Computed values

Formula	Case	Theory	Remark	Em (3D) [eV]
Si	diffusion of interstitial B, diamond-cubic, q = -1	RPA+ on r2SCAN's orbitals	r2SCAN's gap at that k-point is only 0.32 eV in one structure, and the RPA is unsure at small gaps	0.53